| Crystal | Space group | System | Functional | Distance from Te to its farthest first-shell neighbor [Å] | Lattice strain perpendicular to the (001) planes [%] |
|---|---|---|---|---|---|
| Mg4WTe3O16 | C2 | (001) biaxial strain, ε = -3% | HSE06 | 1.995 | 1.755 |